Computed values

Within r²SCAN+rVV10, KGeF3 (R3m, No. 160) is found to have an E_form of -2.57 eV/atom.

Within r²SCAN+rVV10, neodymium(III) bromide (Cmcm, No. 63) is found to have an E_form of -2.18 eV/atom. As measured, NdBr3 (Cmcm) has a formation enthalpy of -873 kJ/mol.

InO(OH) (Pmn21) was studied in GGA-PBE, where its E_form equals -1.37 eV/atom.

CuHfTiBi3 (Pmm2, No. 25) was studied in GGA-PBEsol, where its E_form equals -0.09 eV/atom.